r²SCAN gives ZrPd7Sb2 [I4/mmm] a DOS at EF with SOC of 0.31 per eV per atom. r²SCAN gives Ti12AuSn3 [Pmmm] a DOS at EF with SOC of 0.84 per eV per atom. r²SCAN predicts that FeRuRh2Ir4 [P4/mmm] has a DOS at EF with SOC of 1.03 per eV per atom and a spin-orbit-corrected cohesive energy E_coh of 5.88 eV per atom. r²SCAN predicts that V2WP3 [Pmc21] has a DOS at EF with SOC of 0.44 per eV per atom and a spin-orbit-corrected cohesive energy E_coh of 5.17 eV per atom. r²SCAN gives D024 HfPt3 [P6_3/mmc] a DOS at EF with SOC of 0.08 per eV per atom and a spin-orbit-corrected cohesive energy E_coh of 6.49 eV per atom. r²SCAN predicts that NbAuZn2 [P4/mmm] has a DOS at EF with SOC of 0.34 per eV per atom. r²SCAN gives Nb5SnGe2 [I4/mcm] a DOS at EF with SOC of 0.47 per eV per atom. r²SCAN gives Ru2TaIn [P4/mmm] a DOS at EF with SOC of 0.27 per eV per atom.